crystal  space group  theory  remark  lattice thermal conductivity anisotropy κ_max/κ_min at 300 K (r2SCAN+U, BTE)  κ_lat along the lowest-conductivity axis (T = 300 K, BTE, r²SCAN+U) [W m⁻¹ K⁻¹]  average κ_lat (r2SCAN+U, 300 K) [W m⁻¹ K⁻¹]
Mg1 Ni4 O8  #166  Boltzmann equation in r²SCAN+U  without scattering by spins  4.59  9.68  32.86